RhAcH6 in R-3m, #166, -3% biaxial strain in (0001), no Poisson relaxation
functional: DFT-PBEsol
lowest optical phonon frequency at Γ (imaginary shown as negative): 102.2 cm^-1

YScMo2C3 in Cm
functional: DFT (r2SCAN)
absorptive part of the interband relative permittivity at 3 eV: 13
absorptive part of the interband relative permittivity at 5 eV: 10